Simulation summary

Formula & Symmetry & Case & Method & ħω_p (DMFT, σ(ω) integrated from 0 to 0.5 eV) [eV] \\
\hline
MnSc & P4/mmm & double counting: fixed, bands: r2scan, kelvin: 600, wavelength: 5000 & r2SCAN+DMFT at 600 K with a fixed double counting, paramagnetic, from the conductivity under 0.5 eV & 3.64 \\